Calculated properties

| Crystal | Space group | System | Theory | Result |
|---|---|---|---|---|
| Zn2P2S6 | C2/m | - | DFT (r2SCAN) | magnetization M 0.00 μB per atom |
| chalcopyrite LiInTe₂ | - | - | DFT-LDA | formation energy per atom -0.59 eV atom⁻¹ |
| TiHfSiGe | Cmm2, orthorhombic | - | DFT (PBEsol) | lowest optical phonon frequency at Γ (imaginary shown as negative) 28.06 cm⁻¹ |
| Mo₂CSi | P6̄m2, hexagonal | - | DFT (PBEsol) | volume per atom 12.3 A^3/atom |
| CuO | P4₂/mmc, tetragonal | - | DFT (PBE) | magnetization M 0.00 μB per atom |
| SnSiS₂Te₂ | Pm, monoclinic | isolated sheet, 2-layer | PBE+D3(BJ) | cleaving energy 0.41 J/m^2 |
| Rh₂CoSn | I4/mmm, tetragonal | - | DFT (r2SCAN) | E_hull (compound itself excluded from the hull) 16 meV/atom |
| InScN₂ | R3m, rhombohedral | - | PET-OMAD-S (machine-learned potential) | lowest optical phonon frequency at Γ (imaginary shown as negative) 102.2 cm⁻¹ |
| B4N3P | Cm | (010) surface, 4.1 Å film | MS2 | CBM depth below vacuum 4.30 eV |
| K₃Ag₂Cl₅ | Imm2, orthorhombic | - | r²SCAN, of the electrons alone, at long wavelengths | refraction index 1.686; refractive index anisotropy (Δn) 0.057 |
| BaNi2Ru2B4 | P-4 | - | DFT (PBE) | shear modulus G 83 GPa; E 215 GPa |
| HgGa₂Te₄ | I4̄, tetragonal | cell parameters taken from HgIn₂Te₄ | DFT (PBE) | CBM effective mass 0.07 m0 |